First-principles data

CsBe4Sb3 (P4/mmm, #123) by DFT (PBEsol) => min. optical phonon freq. at Γ (imag. as negative) -87.42 cm-1
LaNb2Os2 (I4/mmm, #139) by r2SCAN meta-GGA => C_abs/V of a small sphere in water (400–700 nm) 11 μm²/μm³, C_abs/V of a small sphere in water (700–1350 nm) 5.5 μm²/μm³
CrZrTaO6 (P4_2nm, #102) by r2SCAN+U => B/G 2.12, longitudinal wave speed cL 7.38 km/s, transverse sound velocity 3.97 km/s, vm 4.44 km/s, T_Debye 585 K, κL,min 1.7 W m-1 K-1
BaBi3 (Pm-3m, #221) by r2SCAN+rVV10 => density of states at the Fermi level with spin-orbit coupling 0.55 per eV per atom
Mn5Sb (Cmmm) by r2SCAN+SOC => MAE per unit volume 0.18 MJ/m³, E_MAE 0.021 meV per magnetic atom, anisotropy field 1.2 T, magnetic hardness parameter κ 1.23, theoretical limit of the magnetic energy product (BH)_max 30 kJ/m³, magnetization due to electron spin 0.39 T
SrTm2S4 (Pnma, #62) by r2SCAN meta-GGA => first-neighbor distance r(Tm–S) 2.65 angstrom, first-neighbor distance r(Sr–S) 3.07 angstrom
RbH2I3O9 (P1) by HSE06 hybrid DFT => calculated minimum direct energy gap 4.84 eV, calculated SOC-corrected band gap 4.74 eV, calculated Eg^dir (with SOC) 4.75 eV
Cu3As4O6F6 (Cm, #8) by r2SCAN meta-GGA => energy of the next same-spin conduction band above the lowest conduction band 0.01 eV, hole effective mass mh* 4.4 m0
Sr2SiO4 (strontium orthosilicate) (Pna2_1, #33) by r2SCAN meta-GGA => V/N 14 Å^3/atom
AgZn2GaS4 (I-4, #82) by r2SCAN+rVV10 => bulk modulus B 78 GPa
Fm-3m Li2Te(110)/F-43m ZnS(110) interface by r2SCAN+rVV10 => W_sep 0.389 J/m^2, d_min (film–substrate) 2.49 angstrom, interface dipole -0.675 eV
FeNi2 (C2/m) by r2SCAN meta-GGA => logarithmic derivative of the magnetic moment with respect to volume 0.51, K 200 GPa
BaSrAuP (F-43m, #216) by r2SCAN+rVV10 (remark: without LO-TO splitting) => highest phonon wavenumber at q = 0 (without LO–TO splitting) 154 cm-1
CoNb2O6 (cobalt niobate) (C2/m, #12) by r2SCAN+U shifted to the HSE06 gap => E_onset (direct absorption, α = 1/μm) 4.37 eV, calculated absorption onset energy minus bandgap 0.21 eV, E_onset (direct absorption, α = 10/μm) 4.97 eV, linear absorption coefficient (direct transitions, 589 nm) 0.00 per μm, maximum theoretical PV efficiency for a 0.5-micrometer-thick absorber (direct absorption only) 0.0 %
CuZn2TeO6 (P21/c) by r2SCAN+U => ⟨V_Bader⟩(Cu) 10.0 Å³, ⟨V_Bader⟩(Zn) 9.2 Å³, ⟨V_Bader⟩(Te) 8.4 Å³, ⟨V_Bader⟩(O) 11.7 Å³
Ca2MoO5 (C2, #5), p-type carriers by r2SCAN+SOC => Seebeck coefficient S at T = 900 K and doping concentration 1e+18 cm⁻³ 808 μV/K, Seebeck coefficient S at T = 900 K and doping concentration 1e+19 cm⁻³ 610 μV/K, Seebeck coefficient S at T = 900 K and doping concentration 1e+20 cm⁻³ 411 μV/K, Seebeck coefficient S at T = 900 K and doping concentration 1e+21 cm⁻³ 214 μV/K
HfTi2PdNi3P4 (Pm, #6) by vdW-DF (remark: doubtful: it includes the strain energy of another functional's geometry) => formation energy per atom -0.8 eV per atom
KLaTi2O6 (Imm2, #44) by r2SCAN+D3(BJ) (remark: without LO-TO splitting) => highest phonon wavenumber at q = 0 (without LO–TO splitting) 829 cm-1
Li2PaNpS4 (P2/m) by r2SCAN meta-GGA => density of states at the Fermi level with spin-orbit coupling 0.37 per eV per atom
monoclinic indium niobate by DFT (PBE) => second-order elastic constant C33 264 GPa, second-order elastic constant C44 63.8 GPa, second-order elastic constant C66 45.1 GPa
cinnabar (HgS) (P3221), Ag on Hg's site by HSE06 hybrid DFT => (0/−) CTL above the VBM 0.60 eV, (0/−) CTL below the CBM 1.70 eV
Ba3V2O7 (I4/mmm, #139), (001) surface plane, outermost layer BaO, subsurface VO2 by r2SCAN+U (remark: The ionisation energy lies outside the usual range, so it may be wrong) => shift of the outer Ba atoms toward the vacuum, relative to the slab midplane -0.01 angstrom, shift of the outer O atoms toward the vacuum, relative to the slab midplane -0.01 angstrom
Sc3SiN2 (P6_3/mmc, #194) by r2SCAN, for the best-conducting or the mean polarisation (remark: above a zero of ε1 at 3.24 eV that is too damped to count) => lowest plasmon excitation energy (polarization-averaged or polarized along the best-conducting direction) 13.95 eV
C7H16N2O4S (P-1, #2) by r2SCAN+SOC => band gap Eg including spin-orbit coupling (r2SCAN) 5.02 eV
AuCdSb (F-43m, #216) by r2SCAN meta-GGA (remark: metallic, and in good metals electrons carry most of the heat) => B/G 4.93, longitudinal wave speed cL 3.21 km/s, transverse sound velocity 1.28 km/s, vm 1.45 km/s, T_Debye 150 K, κL,min 0.39 W m-1 K-1
CuAu(101) on HfO2(110) (polar orthorhombic hafnia structure) by r2SCAN+rVV10 (remark: this method failed a lab check: a work of adhesion's change between two substrates) => W_sep 1.19 J/m^2, adhesion work (no more than twice the surface energy of the metal) 1.19 J/m^2, equilibrium contact angle 99 degrees
Gd4Zr3O12 (P1, #1), evaluated at temperature T = 300 K by r2SCAN meta-GGA => phononic part of the thermal conductivity 2.4 W m-1 K-1, isotopically pure lattice thermal conductivity 2.4 W m-1 K-1, lattice thermal conductivity of a polycrystal with 100 nm grains 1.8 W m-1 K-1, phonon thermal diffusivity 0.98 mm²/s, CV per unit volume 2.46 MJ/(m³ K), heat-capacity-weighted anharmonic phonon linewidth as a percentage of frequency 3.6
KCr24S36 (P-3m1) by r2SCAN meta-GGA => shear modulus 16 GPa, elastic modulus (E) 40 GPa
CuAu-ordered InGaP2, P_In by DD-RSH-CAM => full width at half maximum of the emission band at 300 K for hole capture at charge +1 0.32 eV
YPt2ZnGa (I-4m2, #119) by r2SCAN meta-GGA => n(Y 4d) per atom summed over filled states 1.9, occupied Y 4d band center relative to the Fermi level -3.03 eV, n(Pt 5d) per atom summed over filled states 9.1, occupied Pt 5d band center relative to the Fermi level -3.64 eV, n(Zn 3d) per atom summed over filled states 10, occupied Zn 3d band center relative to the Fermi level -7.52 eV
FeIr3 (P4/mmm) by DFT-LDA => DOS near EF (about ±0.4 eV) 1.100 states/eV per atom, largest atomic spin magnetic moment 2.197 μB
zinc-blende AlP (F-43m) by r2SCAN meta-GGA => temperature derivative of the conduction band minimum energy at 300 K without thermal expansion -0.13 meV/K, CBM ZPR (fixed lattice) -41 meV, fixed-lattice ΔE_CBM(300 K) -63 meV